[rSCAN] rhombohedral CdSiN2 [No. 160]: cell volume V (hexagonal axes, Z = 3) = 146.0 Å³
[rev-vdW-DF2] ScFeO3 [P4mm]: volume of the conventional unit cell (Z = 1) = 59.85 Å³
[GGA-PBEsol] monoclinic silver metasilicate [No. 14]: unit-cell volume = 325.3 Å³, number of formula units Z = 4
[r²SCAN] monoclinic Zr5ReOs4 [No. 12]: cell volume (20 atoms) = 351.4 Å³
[MACE-MPA-0+D3(BJ) (machine-learned potential)] trigonal AlIn7Te2Se3S3 [No. 156]: unit cell volume (16 atoms) = 469.6 Å³
[HSE] tetragonal KGaTe2 [No. 122]: unit cell volume (16 atoms) = 592.0 Å³
[GGA-PBEsol] monoclinic Sc3Co6CdIn2 [No. 12]: cell volume V = 342.0 Å³, number of formula units Z = 2
[PET-OMat-S (machine-learned potential)] hexagonal Pt6GeSi2 [No. 174]: unit-cell volume (9 atoms) = 136.7 Å³, volume per atom = 15.19 Å³
[r2SCAN+rVV10] Ti4CoN2 [Cmcm]: cell volume V (28 atoms) = 325.1 Å³
[r2SCAN+D4] LiAlAsCl7 [P63mc]: volume of the unit cell (20 atoms) = 581.2 Å³
[r²SCAN] monoclinic Ni3In4 [No. 12]: cell volume V = 250.3 Å³, number of formula units Z = 2
[r2SCAN+rVV10] tetragonal Cd2GeS4 [No. 121]: volume of the unit cell (14 atoms) = 346.9 Å³